Computed values

## (101̄0) MgZn₂O₃ surface (P6₃mc, no. 186)
r2SCAN results
non-dissociative H₂ adsorption energy with the r2SCAN functional: -0.22 eV